DFT results

With PET-MAD-S 1.6 (machine-learned potential), we obtain for PbS2 [I4/mcm] a cell volume per atom of 24.0 A^3/atom.
Calculations on N2H8AtCl [F-43m] with DFT (PBEsol) yield a harmonic mean of the directional hole effective masses of 1.914 m0, a highest Gamma-point phonon wavenumber of the calculated cell of 3126 1/cm and a mixing energy relative to NH4At and NH4Cl in the P-43m structure of 27.67 meV atom⁻¹.
With r2SCAN+rVV10, we obtain for C22H24N4O8 [P-1] a first-neighbor distance r(H–N) of 1.03 Å, a first-neighbor distance r(C–H) of 1.08 Å, a first-neighbor distance r(C–O) of 1.22 Å, a dNN(C–C) of 1.38 Å and a first-neighbor distance r(C–N) of 1.39 Å.
With r2SCAN+U, we obtain for Ni2LiP3O10 [P2_1/m] a first-neighbor distance r(P–O) of 1.50 Å, a first-neighbor distance r(Li–O) of 1.99 Å and a first-neighbor distance r(Ni–O) of 2.05 Å.
Calculations on Pd10TaHf [C2/m] with DFT (r2SCAN) yield a lowest Γ-point phonon frequency excluding acoustic modes (imaginary reported as negative) of 70.87 1/cm.
With HISS, we obtain for ordered ZnS0.25Se0.5Te0.25 [Pmm2] a lowest Γ-point phonon frequency excluding acoustic modes (imaginary reported as negative) of 56.84 1/cm.
With DFT (r2SCAN), we obtain for Al5TiMg2 [I4/mmm] a magnitude of the Ti quadrupole coupling constant of 15.0 MHz and a maximum titanium nuclear quadrupole resonance (NQR) frequency of 3.21 MHz.
Calculations on InNi2La2 [P4/mbm] with DFT (r2SCAN) yield an average DOS within approximately ±0.2 eV of the Fermi level of 0.662 states/eV per atom.
With r2SCAN with HSE06's shift, we obtain for amorphous Ge2As3Te5 (remark: a learned potential made the glass; this method failed a lab check: Tauc gap, between like materials) a calculated Tauc bandgap Eg of 0.689 eV.
With hybrid DFT (HSE06), we obtain for W3TiC2Si2 [P3m1] an average DOS within approximately ±0.2 eV of the Fermi level of 0.322 states/eV per atom.
With DFT (PBEsol), we obtain for Ba2Cu2AsSbF2 [P4mm] (-2.4% biaxial strain in the (001) plane) a cell volume per atom of 20.8 A^3/atom.
Calculations on an InGaAs2 (001) [zincblende (100)]/LaCuO2 (01-12) junction with r2SCAN+rVV10 with HSE06 band edges yield a VBO (InGaAs2 − LaCuO2) of 2.04 eV and a CBO (InGaAs2 − LaCuO2) of -1.22 eV.
With DFT (r2SCAN), we obtain for ScMgCu3Se4 [P-43m] a position of the strongest infrared absorption band of 331 1/cm, an IR intensity of the most intense mode of 979 km/mol, a summed IR intensity ΣI_IR of 1653 km/mol and a highest LO frequency of the IR-active modes of 353 1/cm.
Calculations on the Mg_Sc–F_O complex in cubic Sc2O3 [Ia-3] with hybrid DFT (HSE06) (remark: the host may rearrange around Mg_Sc(+1)) yield a complex binding energy (positive = bound) for Fermi level at the host's own trapped hole's level of -0.06 eV.
With DFT (r2SCAN), we obtain for Sc4TiZn5 [P4/mmm] a bare plasma frequency ωpl of 3.50 eV, a Fermi-surface rms average of vF of 3.58 ×10⁵ m/s, a ρ0λ product of 15.3 ×10⁻¹⁶ Ω m², a minimum unscreened plasma frequency of 3.30 eV, an ωp,max of 3.60 eV and a ρλ product along the best axis of 14.7 ×10⁻¹⁶ Ω m².
With DFT (r2SCAN), we obtain for PaFePb2O8 [Cmmm] an electron occupation of the 6s subshell per lead atom of 0.9, a normalized first moment of the occupied Pb 6s projected density of states about the VBM of -7.50 eV, an electron occupation of the 6p subshell per lead atom of 0.9, a normalized first moment of the occupied Pb 6p projected density of states about the VBM of -3.92 eV, an electron occupation of the 3d subshell per iron atom of 5.7 and a normalized first moment of the occupied Fe 3d projected density of states about the VBM of -4.16 eV.
With r2SCAN+rVV10 and r2SCAN, we obtain for InLaGeS4 [P2_1] a C44 of 10.6 GPa, a C55 of 16.8 GPa, a C66 of 13.7 GPa, a C15 of -11.8 GPa, a C25 of 0.3 GPa and a C35 of 3.1 GPa.
With DFT (r2SCAN), we obtain for LiICl2 [P63/mmc] (at 1 GPa) a harmonic mean of the directional hole effective masses of 0.840 m0 and a median photon energy of the optical transitions of 6.470 eV.
With r2SCAN+rVV10, we obtain for the TaN (10-10) (P-6m2)/BaTiF6 (11-20) interface a shortest nearest-neighbour distance across the interface of 2.37 Å and an interfacial dipole energy of 0.623 eV.
With r2SCAN+rVV10 with HSE06 band edges, we obtain for I-42m Cu2CdSiTe4(110) on Pm-3m BaSnO3(110), fit 3 a VBO (Cu2CdSiTe4 − BaSnO3) of 2.77 eV and a CBO (Cu2CdSiTe4 − BaSnO3) of 1.33 eV.
Measurements on PtTe2 (P-3m1) find a formation enthalpy of -14 kcal/mol, or -0.202 eV/atom (298 K). Calculations on PtTe2 [I4/mmm] with DFT (LDA) (remark: doubtful: it includes the strain energy of another functional's geometry) yield a formation energy from the elements of 0.25 eV/atom.
Calculations on Cu3Rh [P-6m2] with r2SCAN+SOC yield a cell volume per atom of 12.2 A^3/atom.
Calculations on the point defect F_Se in ordered AgBSe0.5S1.5 [C2] with r2SCAN with HSE06 band edges yield a no. of unpaired e⁻ (charge +1) of 0.00, a no. of unpaired e⁻ (charge 0) of 1 and a no. of unpaired e⁻ (charge -1) of 0.00.
With optB86b-vdW, we obtain for SnHgCu2SeS3 [Cm] a theoretical density of 5.78 g cm⁻³ and an E_compound − E_competing phases of 36 meV atom⁻¹.
Calculations on K2Cs2H3Br [Pmmm] with DFT (r2SCAN) yield a formation energy from the elements of -0.66 eV/atom.
With r2SCAN+rVV10, we obtain for W2S5 [P1] a theoretical density of 6.29 g cm⁻³, an E_compound − E_competing phases of 9 meV atom⁻¹ and a cohesion energy of 5.37 eV/atom.
Calculations on Bi2MgSrNa2 [Pmc2_1] with r2SCAN+rVV10 yield a bulk modulus divided by modulus of rigidity of 1.94, a longitudinal sound velocity vL of 3.06 km/s, a transverse speed of sound of 1.69 km/s, an average elastic wave velocity vm of 1.88 km/s, a T_Debye of 179 K and a minimum lattice thermal conductivity of 0.37 W/(m K).
Calculations on wurtzite GeC [P6_3mc] with DFT (PBEsol) yield a Hill-averaged shear modulus GH of 154.2 GPa, a Young's modulus (Voigt–Reuss–Hill average) of 362.3 GPa, an elastic stiffness constant C11 of 413.3 GPa, an elastic stiffness constant C12 of 92.28 GPa, an elastic stiffness constant C13 of 48.15 GPa and an elastic stiffness constant C33 of 466.9 GPa.
Calculations on the point defect P_N in AlN with r2SCAN with HSE06 band edges yield a zero-phonon line for electron capture in charge state +1 of 4.43 eV, a dFC (electron capture, initial charge state +1) of 0.70 eV, a mean energy of the phonons coupled to electron capture by a center of charge +1 of 73 meV, a lower-bound estimate of the Huang–Rhys parameter S for electron trapping in charge state +1 of 9.5, a classical electron capture barrier ΔEb (initial charge +1) of 4.97 eV and a free-to-bound emission peak (radiative electron capture, initial q = +1) of 3.73 eV.
Calculations on Ir2Rh4Ni3 [C2/m] with DFT (r2SCAN) yield a partial DOS of Ni 3d states at EF per eV and Ni atom of 1.22, a partial DOS of Rh 4d states at EF per eV and Rh atom of 1.03 and a partial DOS of Ir 5d states at EF per eV and Ir atom of 1.17.
With r2SCAN+SOC, we obtain for PbTe5O11 [C2/c] a valence-band spin-splitting energy of 0.00 meV, a spin-splitting parameter α of the valence band of 0.00 eV Å, an energy separation of the spin-split conduction bands of 0.00 meV and a conduction-band spin-splitting coefficient α of 0.00 eV Å.
With r2SCAN+rVV10 with HSE06 band edges, we obtain for the point defect Vac_Ti in FeOCl-type TiNBr (in equilibrium with the phases into which the crystal would decompose) a formation energy in the -3 charge state with the Fermi level at the valence band maximum of 9.14 eV and a formation energy in the -4 charge state with the Fermi level at the valence band maximum of 9.25 eV.